Calculations on WMoNSi in Pmm2, orthorhombic with r2SCAN meta-GGA yield a volume of the conventional unit cell (Z = 1) of 51.07 Å³. Calculations on BaPtBi in P6̄m2, hexagonal with r2SCAN+rVV10 yield a volume of the conventional unit cell of 92.16 Å³ and a number of formula units Z of 1. Calculations on cubic Laves phase yttrium dialuminide with r2SCAN meta-GGA yield a volume of the conventional unit cell of 484.4 Å³, a number of formula units Z of 8 and a volume per atom of 20.18 Å³. Calculations on CuAu-ordered copper aluminium disulphide with PET-OMAD-S (machine-learned potential) yield a volume of the conventional unit cell of 72.08 Å³ and a number of atoms in the cell of 4. Calculations on KCr2F7 in Cmmm with PBE+U yield a volume of the conventional unit cell (20 atoms) of 272.8 Å³. With r2SCAN+rVV10, we obtain for BaAg₂GeS₄ in I4̄2m, tetragonal a volume of the conventional unit cell of 371.8 Å³ and a number of formula units Z of 2. Calculations on SmHoBr₃ in C2/m, monoclinic with r2SCAN+rVV10 yield a volume of the conventional unit cell (Z = 4) of 598.6 Å³ and a volume per atom of 29.93 Å³. With DFT (PBEsol), we obtain for Fe₂CuCo₂NiCd₂ in P4̄m2, tetragonal a volume of the conventional unit cell of 102.2 Å³, a number of formula units Z of 1 and a volume per atom of 12.77 Å³. Calculations on layered lithium niobite with r2SCAN meta-GGA yield a volume of the conventional unit cell of 76.02 Å³, a number of formula units Z of 2 and a volume per atom of 9.502 Å³. With r2SCAN meta-GGA, we obtain for La₃Ni₆Si₂ in Im3̄m, cubic a volume of the conventional unit cell of 724.7 Å³ and a number of atoms in the cell of 44. With r2SCAN+U, we obtain for Au₂TiWO₆ in C2, monoclinic a volume of the conventional unit cell of 296.8 Å³ and a number of formula units Z of 2. With DFT (PBEsol), we obtain for CuAg2Ni3O6 in C2/m a volume of the conventional unit cell of 242.2 Å³ and a number of atoms in the cell of 24. Calculations on Sn4S2SeTe in Cmmm with AM05 yield a volume of the conventional unit cell of 423.1 Å³ and a number of formula units Z of 2. Calculations on PbHg₄S₃Te₂ in I4/mmm, tetragonal with DFT (PBEsol) yield a volume of the conventional unit cell of 485.2 Å³, a number of formula units Z of 2 and a volume per atom of 24.26 Å³. Calculations on Cd₂Zn₃S₅ in R3m, rhombohedral with DFT-LDA yield a volume of the conventional unit cell (hexagonal axes) of 625.1 Å³ and a number of atoms in the cell of 30. Calculations on Be₅CO₅ in Cm, monoclinic with r2SCAN meta-GGA yield a volume of the conventional unit cell (Z = 4) of 304.0 Å³ and a volume per atom of 6.910 Å³. With rev-vdW-DF2, we obtain for Sn₂Ge₂SeTe₃ in Pm, monoclinic a volume of the conventional unit cell of 231.3 Å³ and a number of formula units Z of 1. Calculations on AlB2-type yttrium diboride with DFT (PBEsol) yield a volume of the conventional unit cell of 35.46 Å³, a number of atoms in the cell of 3 and a volume per atom of 11.82 Å³. Calculations on Cu2Mn(AsO4)2 in P-1 with r2SCAN+U yield a volume of the conventional unit cell (Z = 1) of 157.2 Å³ and a volume per atom of 12.09 Å³. With MACE-MPA-0 (machine-learned potential), we obtain for CoPdNi₃ in Imm2, orthorhombic a volume of the conventional unit cell (Z = 2) of 119.5 Å³ and a volume per atom of 11.95 Å³. With DFT (PBE), we obtain for TiSiTaC₃ in Imm2, orthorhombic a volume of the conventional unit cell of 152.2 Å³ and a number of formula units Z of 2. Calculations on Y2Cu2Te3S in Cm with HSE06 hybrid DFT yield a volume of the conventional unit cell of 417.2 Å³ and a number of formula units Z of 2. Calculations on Ni₆Au₁₁Ge₇ in P2₁, monoclinic with r2SCAN meta-GGA yield a volume of the conventional unit cell of 757.9 Å³ and a number of atoms in the cell of 48. With r2SCAN+U, we obtain for Ba2FeTiO6 in I4/mmm a volume of the conventional unit cell of 507.2 Å³ and a number of atoms in the cell of 40.